Computed values

crystal & space group & theory & result \\
\hline
Ta$_{2}$Sc$_{4}$C$_{4}$O & P-3m1 & r²SCAN & volume of the conventional unit cell 140.9 Å³; number of atoms in the cell 11; volume per atom 12.81 Å³ \\
NiLa$_{2}$Sb & Amm2 & OFR2 & cell volume (Z = 2) 214.7 Å³ \\
HgPtNa$_{2}$ & F-43m & r²SCAN & volume of the unit cell 312.8 Å³; number of atoms in the cell 16 \\
SiTeS & P3$_{2}$21 & r²SCAN & cell volume V (36 atoms) 1544 Å³ \\
CdZn2S3 & R3m & PBEsol & unit-cell volume (hexagonal axes) 377.0 Å³; number of formula units Z 3 \\
BiSn$_{2}$ScO$_{6}$ & Imm2 & PBE & unit cell volume (Z = 2) 309.2 Å³; volume per atom 15.46 Å³ \\
Mg$_{13}$TeS$_{12}$ & C2/m & r²SCAN & cell volume V 951.6 Å³; number of atoms in the cell 52; volume per atom 18.30 Å³ \\
Al$_{2}$GaInP$_{4}$ & Amm2 & r²SCAN & unit cell volume (16 atoms) 346.3 Å³; volume per atom 21.64 Å³ \\
HgZnTeS & R3m & r2SCAN+rVV10 & unit cell volume (hexagonal axes) 320.5 Å³; number of formula units Z 3 \\
AgInGa6 & Pmm2 & r²SCAN & conventional cell volume (8 atoms) 152.6 Å³; volume per atom 19.07 Å³ \\
Na$_{5}$Cl$_{4}$Br & C2/m & r2SCAN+D4 & volume of the conventional unit cell (20 atoms) 453.2 Å³; volume per atom 22.66 Å³ \\
GaZn$_{4}$La$_{2}$Ge$_{3}$ & P-4m2 & r²SCAN & volume of the unit cell 196.7 Å³; number of atoms in the cell 10; volume per atom 19.67 Å³ \\